Calculated properties

Within r2SCAN+rVV10, non-crystalline 37.3ZnO–18Ga2O3–15.3In2O3–29.3SnO2 (mol%) (remark: a learned potential made the glass) is found to have a harmonic heat capacity (100 K) of 0.187 J/(g K), a harmonic heat capacity (150 K) of 0.272 J/(g K), a harmonic heat capacity (200 K) of 0.337 J/(g K), a harmonic heat capacity (250 K) of 0.385 J/(g K), a harmonic heat capacity (300 K) of 0.420 J/(g K) and a harmonic heat capacity (400 K) of 0.465 J/(g K). Within r2SCAN+rVV10, non-crystalline 41.5Ta2O5–21.1Al2O3–37.4GeO2 (mol%) (remark: a learned potential made the glass) is found to have a harmonic heat capacity (500 K) of 0.447 J/(g K) and a harmonic heat capacity (600 K) of 0.466 J/(g K). non-crystalline 59Ta2O5–41La2O3 (mol%) was studied in r2SCAN+rVV10 (remark: a learned potential made the glass), where its harmonic heat capacity (100 K) equals 0.140 J/(g K), its harmonic heat capacity (150 K) equals 0.199 J/(g K), its harmonic heat capacity (200 K) equals 0.244 J/(g K), its harmonic heat capacity (250 K) equals 0.277 J/(g K), its harmonic heat capacity (300 K) equals 0.301 J/(g K) and its harmonic heat capacity (400 K) equals 0.332 J/(g K). amorphous Al50Sr32Ti18 oxide was studied in r2SCAN+rVV10 (remark: a learned potential made the glass), where its harmonic heat capacity (500 K) equals 0.719 J/(g K) and its harmonic heat capacity (600 K) equals 0.748 J/(g K). Within r2SCAN meta-GGA, a-Co65Fe15B13Ta7 (remark: a learned potential made the glass) is found to have a harmonic heat capacity (500 K) of 0.392 J/(g K) and a harmonic heat capacity (600 K) of 0.397 J/(g K). non-crystalline 70.3ZnO–9.9In2O3–19.8SnO2 (mol%) was studied in r2SCAN+rVV10 (remark: a learned potential made the glass), where its harmonic heat capacity (100 K) equals 0.200 J/(g K), its harmonic heat capacity (150 K) equals 0.286 J/(g K), its harmonic heat capacity (200 K) equals 0.351 J/(g K), its harmonic heat capacity (250 K) equals 0.398 J/(g K), its harmonic heat capacity (300 K) equals 0.432 J/(g K) and its harmonic heat capacity (400 K) equals 0.473 J/(g K). non-crystalline As27Si6Te49S18 was studied in r2SCAN+rVV10 (remark: a learned potential made the glass), where its harmonic heat capacity (500 K) equals 0.270 J/(g K) and its harmonic heat capacity (600 K) equals 0.272 J/(g K). Within r2SCAN+rVV10, non-crystalline Ge50Sn10Te23S17 (remark: a learned potential made the glass) is found to have a harmonic heat capacity (100 K) of 0.210 J/(g K), a harmonic heat capacity (150 K) of 0.250 J/(g K), a harmonic heat capacity (200 K) of 0.269 J/(g K), a harmonic heat capacity (250 K) of 0.279 J/(g K), a harmonic heat capacity (300 K) of 0.286 J/(g K) and a harmonic heat capacity (400 K) of 0.292 J/(g K). non-crystalline 82.2SiO2–11.1Li2O–6.7CaO (mol%) was studied in r2SCAN+rVV10 (remark: a learned potential made the glass), where its harmonic heat capacity (100 K) equals 0.293 J/(g K), its harmonic heat capacity (150 K) equals 0.459 J/(g K), its harmonic heat capacity (200 K) equals 0.596 J/(g K), its harmonic heat capacity (250 K) equals 0.709 J/(g K), its harmonic heat capacity (300 K) equals 0.802 J/(g K) and its harmonic heat capacity (400 K) equals 0.942 J/(g K). non-crystalline Sb27Ge17Te50Se6 was studied in r2SCAN+rVV10 (remark: a learned potential made the glass), where its harmonic heat capacity (500 K) equals 0.217 J/(g K) and its harmonic heat capacity (600 K) equals 0.218 J/(g K). amorphous Zr85La15 oxynitride with 30% N was studied in r2SCAN+rVV10 (remark: a learned potential made the glass), where its harmonic heat capacity (100 K) equals 0.170 J/(g K), its harmonic heat capacity (150 K) equals 0.260 J/(g K), its harmonic heat capacity (200 K) equals 0.329 J/(g K), its harmonic heat capacity (250 K) equals 0.379 J/(g K), its harmonic heat capacity (300 K) equals 0.414 J/(g K) and its harmonic heat capacity (400 K) equals 0.459 J/(g K). non-crystalline 49.6Ta2O5–21.4Bi2O3–15.4ZnO–13.7TiO2 (mol%) was studied in r2SCAN+rVV10 (remark: a learned potential made the glass), where its harmonic heat capacity (500 K) equals 0.341 J/(g K) and its harmonic heat capacity (600 K) equals 0.353 J/(g K). amorphous Fe56B35Ga9 was studied in r2SCAN meta-GGA (remark: a learned potential made the glass), where its harmonic heat capacity (500 K) equals 0.554 J/(g K) and its harmonic heat capacity (600 K) equals 0.568 J/(g K). Within r2SCAN+rVV10, non-crystalline Ge50Se29Te21 (remark: a learned potential made the glass) is found to have a harmonic heat capacity (100 K) of 0.213 J/(g K), a harmonic heat capacity (150 K) of 0.249 J/(g K), a harmonic heat capacity (200 K) of 0.265 J/(g K), a harmonic heat capacity (250 K) of 0.273 J/(g K), a harmonic heat capacity (300 K) of 0.278 J/(g K) and a harmonic heat capacity (400 K) of 0.283 J/(g K). non-crystalline Si0.6La0.24Al0.16O0.57N0.82 was studied in r2SCAN+rVV10 (remark: a learned potential made the glass), where its harmonic heat capacity (500 K) equals 0.649 J/(g K) and its harmonic heat capacity (600 K) equals 0.687 J/(g K). Within r2SCAN+rVV10, non-crystalline B68N32 (density 3.021 g/cm³) (remark: a learned potential made the glass) is found to have a harmonic heat capacity (500 K) of 1.43 J/(g K) and a harmonic heat capacity (600 K) of 1.59 J/(g K).